First-principles data

Co2CuAl2 (Cm) | r²SCAN (remark: doubtful) | unit-cell volume (10 atoms): 123.5 Å³
KIr2P2 (I4/mmm) | r²SCAN | unit cell volume: 202.5 Å³ | number of atoms in the cell: 10
Eu2AuGe (Fm-3m) | PET-OMat-S (machine-learned potential) | unit cell volume (Z = 4): 415.2 Å³
LiAg7 (Fm-3m) | GFN1-xTB (tight binding) | volume of the conventional unit cell (32 atoms): 589.2 Å³
Ti6CN2 (P4_2/mnm) | PET-MAD-S 1.6 (machine-learned potential) | unit cell volume (Z = 2): 226.1 Å³ | volume per atom: 12.56 Å³
Fe3Mn (P2/m) | rev-vdW-DF2 | unit cell volume (4 atoms): 43.77 Å³
Ga6AlInO12 (P1) | LDA | unit cell volume: 211.0 Å³ | number of formula units Z: 1
C6H8N2S4 (P2_1/c) | r²SCAN+rVV10 | cell volume V (40 atoms): 458.0 Å³ | volume per atom: 11.45 Å³
BeSi2B2 (P-4m2) | r²SCAN | unit cell volume (Z = 1): 53.65 Å³
Y6Pt2C (P2_1/c) | r²SCAN | unit-cell volume: 445.9 Å³ | number of atoms in the cell: 18
AgGa4SnSb3 (P-43m) | r²SCAN+rVV10 | unit cell volume (Z = 1): 240.6 Å³
Pt3Ni2 (P-3m1) | PET-OMAD-S (machine-learned potential) | volume of the conventional unit cell: 71.06 Å³ | number of formula units Z: 1 | volume per atom: 14.21 Å³
NaLi3I4 (Pm-3m) | GGA-PBE | volume of the conventional unit cell: 236.9 Å³ | number of formula units Z: 1
BaCaSn2O6 (P4/mmm) | r²SCAN | cell volume V: 135.1 Å³ | number of formula units Z: 1
LiCu2O2 (C2/m) | r²SCAN | unit cell volume: 199.2 Å³ | number of formula units Z: 4 | volume per atom: 9.960 Å³
Sr3CaN2Cl2 (Cm) | r²SCAN | cell volume V: 352.3 Å³ | number of formula units Z: 2
HgZnCdSSe2 (P1) | Stillinger-Weber (force field) | unit-cell volume: 150.7 Å³ | number of formula units Z: 1
Ta6Mo5Co (Immm) | PET-OMat-S (machine-learned potential) | cell volume (Z = 2): 395.2 Å³
HgPt2I6 (P1) | r²SCAN | volume of the unit cell: 354.5 Å³ | number of formula units Z: 1
BiF3 (Fm-3m) | LDA | unit-cell volume: 176.4 Å³ | number of atoms in the cell: 16
ScAsO4 (P2_1/c) | GGA-PBE | unit cell volume (12 atoms): 129.0 Å³
TaFePd6 (P4/mmm) | r²SCAN | unit cell volume: 118.7 Å³ | number of atoms in the cell: 8
Ge2SiC (P-6m2) | GFN1-xTB (tight binding) | cell volume V: 100.9 Å³ | number of formula units Z: 1 | volume per atom: 25.24 Å³
C10Br8N2 (P2_1/c) | r²SCAN+D3(BJ)-ATM | unit-cell volume: 841.3 Å³ | number of atoms in the cell: 40